Calculated properties

When La₂Ni₂GeP (P-6m2) is calculated with DFT-r2SCAN, the average imaginary part of the interband relative permittivity (800–2500 nm) is 29.
We ran DFT-r2SCAN on DyS (Fm-3m) and found that its bulk modulus B0 is 106 GPa.
When La₅Bi₂O₁₂ (C2/m) is calculated with DFT-r2SCAN, the D_calc is 6.84 g/cm^3, the ΔE vs. competing phases is 83 meV/atom, the cohesive energy is 5.86 eV atom⁻¹ and the total DOS at the Fermi energy is 0.12 per eV per atom.
We ran DFT-r2SCAN on the (110) surface of Co3Ir (Pm-3m) and found that its surface energy is 2.60 J/m2.
When C substituting for N (CN) (site 2 of 4) in Sc₅GaN₆ (Pmmm) (sublattice concentration 1/24) is calculated with DFT-PBEsol, the theoretical occupied-unoccupied gap is 0.000 eV.
When NbCo2Rh (P4/mmm) is calculated with DFT-r2SCAN, the minimum Co–Co interatomic distance is 2.62 Å and the nearest-neighbour Nb–Rh distance is 2.62 Å.
When Nb2PdTe6 (C2/m) is calculated with r2SCAN+rVV10 (remark: metallic, and in good metals electrons carry most of the heat), the ratio of bulk modulus to shear modulus is 1.94, the longitudinal sound velocity vL is 2.78 km/s, the transverse speed of sound is 1.54 km/s, the average acoustic velocity is 1.71 km/s, the Debye temperature is 169 K and the κph,min is 0.36 W/m-K.
We ran DFT-r2SCAN on Fe₆BP (C2) and found that its enthalpy of formation is -0.20 eV atom⁻¹.
We ran r2SCAN with HSE06 band edges on Sn vacancy in Li2CdSnS4 (Pmn21) (in the growth that favours it most) (remark: further charges may be stable) and found that its defect formation energy of the -4 charge state for EF at the valence band edge is 13.93 eV.
We ran DFT-r2SCAN on SnTeO4 (Pnc2) and found that its zz component of the Sn electric-field-gradient tensor in its principal axis system is -5.84 ×10²¹ V/m², its asymmetry parameter η of the Sn EFG tensor is 0.72, its zz component of the Te electric-field-gradient tensor in its principal axis system is -33.4 ×10²¹ V/m² and its asymmetry parameter η of the Te EFG tensor is 0.28.
When Dy substituting for Mg (DyMg) in Mg₂TeS (P3m1) (site at 0 0 0, multiplicity 1, Wyckoff letter a) is calculated with DFT-HSE06 (remark: further charges may be stable; 4f levels left out), the (+/0) level relative to the valence band maximum is 2.33 eV and the donor ionization energy (+/0) is 0.07 eV.
We ran r2SCAN+rVV10 on C₈H₉BrN₂O₄ (P-1) and found that its m*h,b is 10 m_e.
When C substituting for N (CN) (next to 2 Ru) in La₂RuN₃ (Immm) (sublattice concentration 1/15) is calculated with DFT-r2SCAN, the mean density of states in a window of roughly ±0.4 eV centred on EF is 0.604 states/eV per atom.
When Hf₄NbN₅ (I4/m) is calculated with DFT-r2SCAN, the unscreened intraband plasma energy is 6.61 eV, the lowest principal unscreened plasma frequency is 4.87 eV, the lowest-energy plasmon is 3.71 eV, the width of the transparent window on the high-energy side of the plasmon is 0.00 eV, the plasmonic figure of merit −ε′/ε″ at 633 nm is 1.9 and the solar absorptance of an opaque sample is 21 %.
We ran DFT-HSE06 on the Zr 3d5/2 core level of Zr2Nb2C3 (C2/m) and found that its binding energy EB (EF = 0) is 178.12 eV.
When Ba₂Cu₂Ga (R-3m) is calculated with r2SCAN+rVV10, the R(450 nm) is 45 %, the R(550 nm) is 47 %, the R(633 nm) is 52 % and the R(650 nm) is 53 %.
When the (111) face of HfFeRhGa (F-43m) (outermost layer half a plane of Fe, subsurface Ga) is calculated with DFT-r2SCAN, the work function Φ is 4.21 eV.
We ran PBEsol+DMFT on NiOBr (Pmmn) (on the lattice of TiOBr) and found that its theoretical E_gap is 0.00 eV.
We ran HSE03 on SrMoS₃ (Pm-3m) and found that its average volume per atom is 21.2 Å^3/atom.
We ran DFT-HSE06 on the (101) face of MnF₄ (I4₁/a) (outermost layer 2 F (out of 3 F), subsurface F, F (out of 3 F) and Mn, from the bulk band edges) and found that its surface ionization potential (IP) is 11.87 eV.
We ran r2SCAN with HSE06 band edges on antisite Hf on the K sublattice (HfK) in K₂HfH₆ (P-62m) and found that its zero-phonon line (ZPL) for hole capture at q = +2 is 2.61 eV, its Franck–Condon shift for hole capture at charge +2 is 0.46 eV, its average phonon energy ⟨ħω⟩ for hole trapping at a defect of charge +2 is 137 meV, its classical activation energy for non-radiative capture of a hole by the defect with charge +2 is 2.51 eV, its vertical emission energy for radiative hole capture by the +2 state is 2.15 eV and its emission linewidth at 300 K for hole capture by the +2 charge state is 0.59 eV.
We ran Boltzmann equation in r2SCAN on K2AuAl3Te6 (C2/c) (temperature: 300) and found that its directionally averaged lattice thermal conductivity κL at 300 K from the r2SCAN phonon BTE is 0.38 W/m-K, its minimum over directions of the lattice thermal conductivity κl at 300 K from r2SCAN Boltzmann transport is 0.25 W/m-K, its κL anisotropy (max/min) at 300 K from the r²SCAN phonon BTE is 1.96, its mean ratio of phonon line width to phonon frequency at 300 K (DFT-BTE, r2SCAN) is 5.24 % and its relative coherence contribution to the lattice thermal conductivity at 300 K (BTE, r2SCAN) is 42.59 %.
We ran DFT-HSE06 on Sr₄Sb₂O₉ (P2₁/c) and found that its theoretical lowest direct bandgap is 3.83 eV, its theoretical band gap with SOC is 3.78 eV and its theoretical direct gap Eg,dir with spin-orbit coupling included is 3.83 eV.
We ran DFT-r2SCAN on WFe14Al (P4/mmm) and found that its W-5d N(EF) per eV per W atom is 0.51, its Fe-3d N(EF) per eV per Fe atom is 0.45 and its Al-3p N(EF) per eV per Al atom is 0.15.